Computed values

orthorhombic LaSi4Sr2 [Immm, #71] by r2SCAN meta-GGA → elastic constant (C44) 41.7 GPa, elastic constant (C55) 35.2 GPa, elastic constant (C66) 59.8 GPa
amorphous Zr2Al2O7, zirconium-on-aluminum antisite defect, site average by HSE06 hybrid DFT (remark: this method missed its lab check; a learned potential made the glass) → vertical level above valence band (charge 0 to +1) 2.85 eV, vertical level below conduction band (charge 0 to +1) 2.38 eV
ScS (100) [Fm-3m] on top of InTe (111) [Fm-3m] by r²SCAN+rVV10 → work of separation 1.02 J/m², shortest distance across 2.88 Å, contact potential -2.25 eV
RbScTe2 [P63/mmc] by r²SCAN+rVV10 → volume 33.6 Å³ per atom
rhombohedral Nb3SeTe7W [R3m, #160] by r²SCAN+rVV10 → electrons per atom (filled shells, Nb 4d) 4.3, band centre from the Fermi level (filled shells, Nb 4d) -2.29 eV, electrons per atom (filled shells, W 5d) 5.0, band centre from the Fermi level (filled shells, W 5d) -2.92 eV, electrons per atom (filled shells, Te 5s) 1.8, band centre from the Fermi level (filled shells, Te 5s) -11.21 eV
rhombohedral Pu3Rb3SnTe8 [R-3m, #166] by r²SCAN+rVV10 → states at the Fermi level 0.63 per eV per atom
MgHg2ZnTe4 [P3m1] by r²SCAN+SOC (remark: doubtful: the gap is so narrow that the bands may be inverted) → hole mass (harmonic mean over directions) 0.070 m_e
rhombohedral Al3InNSb3 [R3m, #160] by r2SCAN meta-GGA → density of states within about 0.2 eV of the Fermi level 0.298 states/eV per atom
amorphous SixSn1−xO2 (x = 0.7) on top of 4H-SiC by dielectric-dependent PBE0 (remark: a learned potential made the glass) → calculated insulator gap 6.85 eV
monoclinic CoLi3Ni2O6 [C2/m, #12] by r²SCAN+U shifted to the HSE06 gap → calculated onset above band gap 0.25 eV, onset of direct absorption at 10 per μm 2.41 eV, direct absorption at 589 nm 0.00 per μm, efficiency of an ideal solar cell 0.5 μm thick by direct absorption 16.1 %
Zn2As2O7 [C2/m] by r²SCAN+rVV10 → net moment 0.00 μB per atom
Mn3Co2Pt2Ni5 [Pm], neutral Mn vacancy (next to 2 Co, 9 Ni and 1 Pt), 24-atom cell, from the pure elements by r²SCAN+rVV10 (remark: doubtful: it includes the strain energy of another functional's geometry) → defect formation energy 3.11 eV